Calculated properties

compound	symmetry	system	method	remark	result
Sc4MgPdCu2	R-3m, No. 166	-	r2SCAN	-	real part of the dielectric constant at a wavelength of 633 nm -2.0; Im(ε) at 633 nm 12
amorphous Ta1O1.52N0.65 on GaN	-	-	r2SCAN with hybrid band edges	a learned potential made the glass; this method failed a lab check: barrier for electrons	conduction-edge offset (barrier for electrons) 0.545 eV
wurtzite ZnO	-	nitrogen-copper pair (NO–CuZn)	r2SCAN	-	ε(−/0) − E_v 1.02 eV
Cu3VSe4	Pmn2_1, No. 31	neutral copper vacancy (Vac_Cu), Cu-rich	r2SCAN	-	energy of formation 0.5 eV
C24H26Cl2N4O12	P2/c	-	r2SCAN+rVV10	-	bulk modulus B_0 21 GPa
Cr2PtN	Pmmn, No. 59	-	r2SCAN + spin-orbit coupling	-	magneto-crystalline anisotropy energy density K_MCA 4.08 MJ/m³; magnetic anisotropy ΔE 0.60 meV per magnetic atom
Sr2MnTe3	Pnma, No. 62	-	r2SCAN+rVV10	-	convex hull distance ΔE_hull 41 meV atom⁻¹; cohesive energy of the solid 3.99 eV/atom; density 5.15 g/cc; DFT+SOC formation energy -1.500 eV/atom
CaScS2F	P4/nmm	(111) surface, ending in Ca over S	r2SCAN	-	shift of the outer Ca atoms toward the vacuum, relative to the slab midplane -0.25 Å
BaNi3(11-20) surface	R-3m, No. 166	6.1 Å film	PBEsol+SOC	-	DOS within ~0.2 eV of E_F 1.306 states/eV per atom; highest spin magnetic moment among all atomic sites 0.526 Bohr magnetons; largest single-atom μ_orb (magnitude) 0.063 Bohr magnetons
CaAl4S7	Pmn2_1, No. 31	aluminum vacancy (VAl), site 4b at 0.25 0.84 0.73	r2SCAN with HSE06 band edges	-	N_unpaired (q = +3) 0.00; N_unpaired (q = +2) 1; N_unpaired (q = +1) 0.00; N_unpaired (q = -1) 0.00; N_unpaired (q = -3) 0.00
RbCl2F	P4/mmm, No. 123	-	LDA	-	lowest zone-center optical phonon frequency (negative if imaginary) 46.51 1/cm
Tl2CmP2S7	C2/m, No. 12	-	r2SCAN+rVV10	-	formation enthalpy -0.9 eV/atom
Ti4V(PO4)6	R-3, No. 148	-	r2SCAN+U	-	convex hull distance ΔE_hull 0.0 meV atom⁻¹; density 3.06 g/cc
Al6WO12	R-3	-	HSE06+BSE	-	lowest direct exciton binding energy 1.409 eV; energy of the first bright exciton 4.000 eV; BSE refractive index at 589 nm 2.123
Cs2AgVS4	Fddd, No. 70	-	r2SCAN	-	formation enthalpy -1.2 eV/atom
RbNbOI4	C2	-	r2SCAN+rVV10	-	principal EFG component V_zz at the Rb site 2.50 ×10²¹ V/m²; EFG asymmetry parameter η at the Rb site 0.33; abs(C_Q) for Rb 8.08 MHz; maximum rubidium nuclear quadrupole resonance (NQR) frequency 4.11 MHz; principal EFG component V_zz at the Nb site -11.6 ×10²¹ V/m²; EFG asymmetry parameter η at the Nb site 0.20
Cu4Zr7S16	R3m, No. 160	copper vacancy (VCu), site 3a at 0 0 0.12, in the growth that favours it most	r2SCAN with HSE06 band edges	further charges may be stable	formation energy ΔE_f with the Fermi level at the center of the bandgap 0.56 eV
ZrRh4Zn2Ga	P4/mmm, No. 123	-	r2SCAN	-	interband ε_2 at 3 eV 18; interband ε_2 at 5 eV 9.1
Zr3IrPdAuZn3	P-6, No. 174	-	r2SCAN	-	principal EFG component V_zz at the Zr site 4.37 ×10²¹ V/m²; EFG asymmetry parameter η at the Zr site 0.28; abs(C_Q) for Zr 18.6 MHz; maximum zirconium nuclear quadrupole resonance (NQR) frequency 5.50 MHz; principal EFG component V_zz at the Pd site 13.1 ×10²¹ V/m²; EFG asymmetry parameter η at the Pd site 0.00
C16H14FeN5O3S	P-1	-	r2SCAN+rVV10	-	d_NN(N–H) 1.01 Å; d_NN(C–H) 1.08 Å; d_NN(O–N) 1.17 Å; d_NN(C–O) 1.24 Å; d_NN(C–N) 1.33 Å; C–C nearest-neighbor distance 1.36 Å
KLuGeS4	P2_1, No. 4	-	r2SCAN+rVV10	-	convex hull distance ΔE_hull 0.0 meV atom⁻¹; cohesive energy of the solid 4.54 eV/atom; density 4.06 g/cc
CaLaRh2N2	P-4m2	-	r2SCAN	-	formation enthalpy -0.9 eV/atom
Hg3Te2Cl2	I2_13, No. 199	-	r2SCAN+rVV10 and r2SCAN	signs depend on the cell's orientation	piezo constant e14 -0.33 C m⁻²
LaFeSi3	I4mm	-	r2SCAN	-	density 5.47 g/cc; ΔE vs. competing phases 70 meV atom⁻¹; cohesive energy of the solid 4.99 eV/atom; total DOS at the Fermi energy 0.45 per eV per atom